DFT (LDA) predicts that ordered InP0.25As0.75 [Amm2] has a unit-cell volume of 431.0 Å³ and a number of atoms in the cell of 16. HISS predicts that Hf3ZrZn2In2 [I4mm] has a volume of the unit cell of 317.2 Å³, a number of formula units Z of 2 and a volume per atom of 19.82 Å³. SOGGA gives NaCl-type InAs a cell volume V (8 atoms) of 177.9 Å³. MACE-MPA-0 (machine-learned potential) predicts that Al3GaSb2Bi2 [Fmm2] has a unit cell volume (32 atoms) of 1006 Å³ and a volume per atom of 31.43 Å³. BEEF-vdW predicts that MnPtO4 [I4_1md] has a volume of the conventional unit cell of 251.5 Å³ and a number of atoms in the cell of 24. r²SCAN+U predicts that KFeF4 [Cmcm] has a cell volume V of 366.5 Å³ and a number of formula units Z of 4. HSE06+D3(BJ) gives C6H3F5O3Se [P-1] a volume of the unit cell of 422.5 Å³ and a number of atoms in the cell of 36. DFT-r2SCAN gives CuInO [P3] a volume of the unit cell of 990.7 Å³ and a number of atoms in the cell of 72. MACE-MPA-0+D3(BJ) (machine-learned potential) gives fluorite-type SiO2 [Fm-3m] a volume of the conventional unit cell of 94.10 Å³ and a number of formula units Z of 4. DFT-r2SCAN predicts that CsPrS2 [R-3m] has a unit-cell volume (hexagonal axes) of 383.8 Å³ and a number of formula units Z of 3. DFT-r2SCAN predicts that Sc2Co [I4/mcm] has a conventional cell volume of 224.9 Å³, a number of atoms in the cell of 12 and a volume per atom of 18.74 Å³. DFT-r2SCAN gives BaLaFeRuO6 [I-4] a volume of the conventional unit cell of 251.5 Å³ and a number of formula units Z of 2.